Simulation summary

Compound & Symmetry & Functional & Result \\
\hline
ZrTiAu$_{4}$ & P4/mmm & r²SCAN & unit cell volume 107.2 Å³; number of formula units Z 1; volume per atom 17.86 Å³ \\
TaRuRh$_{2}$ & P4/mmm & r²SCAN & cell volume (4 atoms) 57.76 Å³ \\
VCu2 & Immm & r²SCAN & volume of the conventional unit cell (Z = 2) 72.03 Å³; volume per atom 12.00 Å³ \\
BaAuZn$_{2}$Si & I4mm & vdW-DF3-opt2 & volume of the conventional unit cell (Z = 2) 212.4 Å³ \\
BeGaSiN3 & Cc & SevenNet-l3i5 (machine-learned potential) & volume of the conventional unit cell 227.9 Å³; number of atoms in the cell 24 \\
RbHgBiBr$_{6}$ & P312 & r²SCAN & volume of the unit cell 353.5 Å³; number of formula units Z 1 \\
cadmium sulphate & Cmcm & MACE-MPA-0 (machine-learned potential) & cell volume V (24 atoms) 334.5 Å³ \\
calcite-type strontium carbonate & - & HSE06 & cell volume V (hexagonal axes, 30 atoms) 435.0 Å³ \\
TiGeSi & Fdd2 & PET-MAD-S 1.6 (machine-learned potential) & cell volume (24 atoms) 356.1 Å³; volume per atom 14.84 Å³ \\
ordered Ga$_{0.625}$Al$_{0.375}$P & Amm2 & r²SCAN & volume of the conventional unit cell (32 atoms) 651.1 Å³ \\
Ta$_{2}$Nb$_{2}$C$_{5}$ & Cm & PBEsol & volume of the conventional unit cell (Z = 2) 212.8 Å³ \\
Hg$_{2}$Ta$_{2}$O$_{7}$ pyrochlore & - & PW91+U & conventional cell volume (Z = 8) 1193 Å³ \\